formula; symmetry; method; phonon entropy at 50 K [J/(mol K)]; phonon entropy at 100 K [J/(mol K)]; phonon entropy at 200 K [J/(mol K)]; phonon entropy at 298 K [J/(mol K)]; phonon entropy at 600 K [J/(mol K)]; phonon entropy at 1000 K [J/(mol K)]
AlO₄SiTl; Pnma; r²SCAN; 30.8; 63.7; 116.9; 160.3; 256.9; 338.8
Ga₂O₇Si₂; P2₁/c; r²SCAN; 8; 34; 102; 165; 312; 441